DFT-PBE gives europium(II,III) sulfide (I-43d, #220) a m_spin(Eu) of 6.43 μB.

hybrid DFT (HSE06) gives As vacancy in CdAsP (I212121) a (0/+) CTL above the VBM of 1.13 eV and a (0/+) CTL below the CBM of 0.01 eV.

r2SCAN+rVV10 gives silicon magnesium oxynitride glass (Si0.6Mg0.4O0.625N0.65) (remark: a learned potential made the glass) an electronic dielectric constant εel of 3.33 and a zero-frequency dielectric constant of 9.04.

DFT (r2SCAN) predicts that Rb2K3CuAs2 (10-10) (P6_3/mmc, #194) has a H adsorption energy (r2SCAN) of 0.10 eV, an O adsorption energy (r2SCAN) of -0.06 eV and a r2SCAN adsorption energy of H relative to that of O of 0.16 eV.